First-principles data

Calculations on CuAu(101) on Sb2O3(100) (valentinite structure) with r2SCAN+rVV10 with HSE06 band edges yield an n-type barrier height of 1.30 eV. With DFT-r2SCAN, we obtain for the (112) surface plane of Nb5Si3 [I4/mcm, no. 140] a work function Φ of 3.70 eV.